DFT results

[r²SCAN+rVV10] C14H11Cl2NO (Cc, monoclinic): n(C 2p) per atom summed over filled states = 2.7, occupied C 2p band center relative to the valence band maximum = -4.72 eV, n(H 1s) per atom summed over filled states = 0.7, occupied H 1s band center relative to the valence band maximum = -5.50 eV, n(O 2p) per atom summed over filled states = 4.7, occupied O 2p band center relative to the valence band maximum = -3.23 eV
[r²SCAN] MoPt (Amm2, orthorhombic): n(Mo 4d) per atom summed over filled states = 5.2, occupied Mo 4d band center relative to the Fermi level = -2.69 eV, n(Pt 5d) per atom summed over filled states = 8.8, occupied Pt 5d band center relative to the Fermi level = -4.29 eV
[r²SCAN] MgHf4Pd15 (P4/mmm): n(Hf 5d) per atom summed over filled states = 2.7, occupied Hf 5d band center relative to the Fermi level = -3.33 eV, n(Pd 4d) per atom summed over filled states = 9.3, occupied Pd 4d band center relative to the Fermi level = -3.13 eV
[r²SCAN] NiRuRhIr (R3m, rhombohedral): n(Ni 3d) per atom summed over filled states = 8.7, occupied Ni 3d band center relative to the Fermi level = -1.95 eV, n(Ru 4d) per atom summed over filled states = 7.1, occupied Ru 4d band center relative to the Fermi level = -3.45 eV, n(Rh 4d) per atom summed over filled states = 8.2, occupied Rh 4d band center relative to the Fermi level = -3.20 eV
[r²SCAN] Gd2AuGe (Amm2, orthorhombic): n(Gd 5d) per atom summed over filled states = 2.0, occupied Gd 5d band center relative to the Fermi level = -2.30 eV, n(Gd 4f) per atom summed over filled states = 7.1, occupied Gd 4f band center relative to the Fermi level = -5.53 eV, n(Au 5d) per atom summed over filled states = 9.5, occupied Au 5d band center relative to the Fermi level = -5.15 eV
[r²SCAN+rVV10] C14H24O2 (P21, monoclinic): n(C 2p) per atom summed over filled states = 3.0, occupied C 2p band center relative to the valence band maximum = -4.18 eV, n(H 1s) per atom summed over filled states = 0.7, occupied H 1s band center relative to the valence band maximum = -4.56 eV, n(O 2p) per atom summed over filled states = 4.7, occupied O 2p band center relative to the valence band maximum = -3.12 eV
[r²SCAN] BaRhF6 (R-3): n(Ba 5p) per atom summed over filled states = 6.0, occupied Ba 5p band center relative to the valence band maximum = -10.30 eV, n(Rh 4d) per atom summed over filled states = 6.6, occupied Rh 4d band center relative to the valence band maximum = -3.28 eV, n(F 2p) per atom summed over filled states = 5.6, occupied F 2p band center relative to the valence band maximum = -3.61 eV
[r²SCAN] Cr3Rh4Ir (I4/mmm, tetragonal): n(Cr 3d) per atom summed over filled states = 4.9, occupied Cr 3d band center relative to the Fermi level = -2.04 eV, n(Rh 4d) per atom summed over filled states = 8.2, occupied Rh 4d band center relative to the Fermi level = -3.00 eV, n(Ir 5d) per atom summed over filled states = 7.8, occupied Ir 5d band center relative to the Fermi level = -3.55 eV
[r²SCAN+U+rVV10] TlSn2VBr8 (P-1, triclinic): n(V 3d) per atom summed over filled states = 3.5, occupied V 3d band center relative to the valence band maximum = -1.88 eV, n(Br 4p) per atom summed over filled states = 5.4, occupied Br 4p band center relative to the valence band maximum = -2.18 eV
[r²SCAN+rVV10] Ag2Pb3Br8 (C2/m, monoclinic): n(Ag 4d) per atom summed over filled states = 9.9, occupied Ag 4d band center relative to the valence band maximum = -2.22 eV, n(Pb 6s) per atom summed over filled states = 2.0, occupied Pb 6s band center relative to the valence band maximum = -6.60 eV, n(Pb 6p) per atom summed over filled states = 1.4, n(Br 4p) per atom summed over filled states = 5.4
[r²SCAN] cubic V3Si: n(V 3d) per atom summed over filled states = 4.0, occupied V 3d band center relative to the Fermi level = -1.54 eV, n(Si 3p) per atom summed over filled states = 3.2, occupied Si 3p band center relative to the Fermi level = -3.52 eV
[r²SCAN] Nb8Co2RhSb4 (I-42m): n(Sb 5s) per atom summed over filled states = 1.4, occupied Sb 5s band center relative to the Fermi level = -10.49 eV, n(Sb 5p) per atom summed over filled states = 3.4, occupied Sb 5p band center relative to the Fermi level = -3.94 eV
[r²SCAN+U] Na4PuMo4O16 (I41/a): n(O 2p) per atom summed over filled states = 4.8, occupied O 2p band center relative to the valence band maximum = -1.98 eV
[r²SCAN+U+rVV10] TiBr3 (P-1, triclinic): n(Ti 3d) per atom summed over filled states = 2.5, occupied Ti 3d band center relative to the valence band maximum = -2.11 eV, n(Br 4p) per atom summed over filled states = 5.4, occupied Br 4p band center relative to the valence band maximum = -2.64 eV
[r²SCAN] CaMgZn2Al (I-4m2, tetragonal): n(Zn 3d) per atom summed over filled states = 10, occupied Zn 3d band center relative to the Fermi level = -7.41 eV, n(Al 3p) per atom summed over filled states = 3.5, occupied Al 3p band center relative to the Fermi level = -2.33 eV
[r²SCAN] RbPt3 (Pmmn, orthorhombic): n(Rb 4p) per atom summed over filled states = 6.0, occupied Rb 4p band center relative to the Fermi level = -11.42 eV, n(Pt 5d) per atom summed over filled states = 9.0, occupied Pt 5d band center relative to the Fermi level = -2.72 eV